Calculations on Ag2K3Cl7 [#139] with r2SCAN+rVV10 yield a formation energy of -1.48 eV per atom.
With r2SCAN meta-GGA, we obtain for Ni2LuLaSi4 [#38] a formation energy of -0.81 eV per atom.
With HSE06 hybrid DFT, we obtain for Zn3Mg3S5Se [#1] a formation energy of -1.22 eV per atom.
Calculations on C16H20CuN4O6 [P-1] with r2SCAN+rVV10 yield a formation energy of -0.33 eV per atom.
Calculations on GaAg2PdSc4 [#166] with r2SCAN meta-GGA yield a formation energy of -0.54 eV per atom.
Calculations on Tl2InGaCl6 [R-3] with r2SCAN+rVV10 yield a formation energy of -1.23 eV per atom.
With r2SCAN meta-GGA, we obtain for Pd20Mg3Si6 [#225] a formation energy of -0.66 eV per atom.
Calculations on Y3Ag [Pnma] with r2SCAN meta-GGA yield a formation energy of -0.13 eV per atom.
With r2SCAN+rVV10, we obtain for C16H12F3N3O3S [P-1] a formation energy of -0.34 eV per atom.
Calculations on ZrTi2Si [P42/n] with r2SCAN meta-GGA yield a formation energy of -0.54 eV per atom.
With r2SCAN meta-GGA, we obtain for Pt6CoFe2Hf3 [#12] a formation energy of -0.81 eV per atom.
With r2SCAN+rVV10, we obtain for strontium hydrogen selenite (Sr(HSeO3)2) [#2] a formation energy of -1.48 eV per atom.